crystal	symmetry	system	experiment	theory	result
BiZn₂SbO₆	R3	-	-	DFT (r2SCAN)	highest polar longitudinal frequency 683 cm-1
MgMnTe2	P-4m2	-	-	r²SCAN+rVV10 and PBEsol+U	electronic permittivity 6.14; ionic permittivity 2.15; refractive index 2.48; birefringence 0.019; reflectance below the gap 0.181; electronic polarisability 19.4 Å³ per formula unit
BaW₂O₆	P3̄1m	-	-	PET-OMat-S (machine-learned potential)	volume 16.4 Å³/atom
Rb₂BaO₂	Pbcn	-	-	PBE0	static dielectric constant 12.2
Ta2FeCoPt4	Cmmm	on the lattice of Ta2FeCoNi4	-	DFT (PBEsol)	lowest optical phonon at the zone centre (negative if imaginary) 93.64 cm⁻¹
ZrCu₈In₃	R3m	-	-	r²SCAN+rVV10, from the optical spectrum	plasma energy of the free electrons 3.42 eV
hexagonal LaBr3	P63/m	-	formation enthalpy = -907.09 kJ/mol, or -2.3503 eV/atom (298 K)	r²SCAN+rVV10	formation energy -2.30 eV/atom
Sc₃CuZn₃Si₂	P6̄2m	-	-	DFT (r2SCAN)	formation energy -0.62 eV/atom
Ca5P8	C2/m	P vacancy, site 4i at 0.45 0 0.34	-	hybrid DFT (HSE06)	transition level above valence band (+1/0) 1.85 eV; transition level below conduction band (+1/0) 0.03 eV
LiTi(HF₂)F₄	P1̄	-	-	HSEsol	volume 15.3 Å³/atom
ordered Mg₀.₇₅Zn₀.₂₅Cu₂	R3m	-	-	DFT (r2SCAN)	electrons per atom (filled shells, Cu 3d) 9.8; band centre from the Fermi level (filled shells, Cu 3d) -3.18 eV; electrons per atom (filled shells, Zn 3d) 10; band centre from the Fermi level (filled shells, Zn 3d) -7.48 eV
Cu₂NiSn	Pmmn	-	-	DFT (r2SCAN)	states at the Fermi level per eV per atom of its element (Cu 3d) 0.10; states at the Fermi level per eV per atom of its element (Ni 3d) 0.55; states at the Fermi level per eV per atom of its element (Sn 5s) 0.083; states at the Fermi level per eV per atom of its element (Sn 5p) 0.39